Sn4Pd3ScSr2 in P-4m2 was studied in DFT-r2SCAN, where its formation energy relative to the convex hull equals 92 meV per atom, its E_coh per atom equals 4.00 eV/atom, its DOS at EF equals 0.58 per eV per atom, its bare electronic specific heat coefficient γ equals 13.8 mJ/(mol K²), its density equals 6.92 g/cm^3 and its formation energy with SOC equals -0.707 eV/atom.

Al2ZnAg in C2/m was studied in DFT-r2SCAN, where its formation energy relative to the convex hull equals 43 meV per atom, its E_coh per atom equals 2.87 eV/atom, its DOS at EF equals 0.29 per eV per atom, its bare electronic specific heat coefficient γ equals 2.68 mJ/(mol K²) and its density equals 5.92 g/cm^3.